We ran DFT (r2SCAN) on hexagonal VTaC2 [P-6] and found that its volume of the unit cell is 129.0 Å³ and its number of atoms in the cell is 12. When monoclinic In4Au3Ag5Mg2Ca2 [Cm] is calculated with DFT-PBEsol, the volume of the unit cell (Z = 2) is 627.3 Å³. When A15 BiNb3 is calculated with SevenNet-0 (machine-learned potential), the volume of the unit cell (8 atoms) is 157.3 Å³. We ran SevenNet-l3i5 (machine-learned potential) on tetragonal GaAl2Co2Ir [I4/mmm] and found that its volume of the unit cell (24 atoms) is 299.9 Å³. We ran r2SCAN+rVV10 on monoclinic CdSrFr2At6 [P21/c] and found that its volume of the unit cell (Z = 4) is 1887 Å³. We ran DFT-PBEsol on monoclinic RaSb2O6 [C2/m] (remark: doubtful: the cell isn't fully relaxed) and found that its volume of the unit cell is 294.3 Å³, its number of formula units Z is 2 and its volume per atom is 16.35 Å³. We ran DFT (r2SCAN) on cubic Li3SH [Pm-3m] and found that its volume of the unit cell (5 atoms) is 54.12 Å³ and its volume per atom is 10.82 Å³. When La2YCu3O6 [C2/m] is calculated with MACE-MPA-0+D3(BJ) (machine-learned potential), the volume of the unit cell is 411.6 Å³ and the number of atoms in the cell is 24. We ran PET-OMat-S+D3(BJ) (machine-learned potential) on trigonal In4Te2SeS [P3m1] and found that its volume of the unit cell is 252.3 Å³ and its number of atoms in the cell is 8. When monoclinic Al2InAs2Sb [Cm] is calculated with DFT (r2SCAN), the volume of the unit cell is 319.9 Å³, the number of atoms in the cell is 12 and the volume per atom is 26.66 Å³. We ran DFT-PBEsol on orthorhombic SrO3 [Aea2] and found that its volume of the unit cell (Z = 4) is 224.6 Å³. We ran DFT-PBEsol on monoclinic Ni2ZnCa2 [C2/m] and found that its volume of the unit cell (10 atoms) is 184.2 Å³. We ran r2SCAN+D3(BJ) on trigonal Zn2MgS3 [P3m1] and found that its volume of the unit cell (Z = 1) is 121.1 Å³. When tetragonal ScSr2O3Cl [P4/nmm] is calculated with DFT (r2SCAN), the volume of the unit cell is 235.1 Å³, the number of formula units Z is 2 and the volume per atom is 16.79 Å³. When orthorhombic VCdAgO4 [Pnma] is calculated with DFT (r2SCAN), the volume of the unit cell is 374.6 Å³, the number of atoms in the cell is 28 and the volume per atom is 13.38 Å³. When cubic YbB12 (ytterbium dodecaboride) [Fm-3m] is calculated with DFT (r2SCAN), the volume of the unit cell (Z = 4) is 416.0 Å³ and the volume per atom is 8.000 Å³. When orthorhombic GaPt4Ce [Cmmm] is calculated with DFT (r2SCAN), the volume of the unit cell is 217.2 Å³ and the number of formula units Z is 2. We ran DFT-PBE on rhombohedral Th3CsSb4 [R-3m] and found that its volume of the unit cell (hexagonal axes) is 896.6 Å³ and its number of formula units Z is 3. We ran r2SCAN+rVV10 on hexagonal NbErN2 [P63/mmc] and found that its volume of the unit cell (Z = 2) is 94.64 Å³. When monoclinic Ga3In3Se4Te2 [Cm] is calculated with PBE+D3(BJ), the volume of the unit cell is 687.6 Å³ and the number of formula units Z is 2. When rhombohedral Al4PtSi [R-3m] is calculated with PET-OMat-S (machine-learned potential), the volume of the unit cell (hexagonal axes, Z = 3) is 320.2 Å³. We ran DFT (r2SCAN) on KBi(SeO4)2 [R-3] and found that its volume of the unit cell (hexagonal axes, 36 atoms) is 561.6 Å³. We ran DFT (r2SCAN) on rhombohedral Tc2MoN2 [R3m] and found that its volume of the unit cell (hexagonal axes, 15 atoms) is 161.2 Å³ and its volume per atom is 10.75 Å³. When orthorhombic CoZrSi [Pnma] is calculated with r2SCAN+rVV10, the volume of the unit cell (12 atoms) is 174.3 Å³.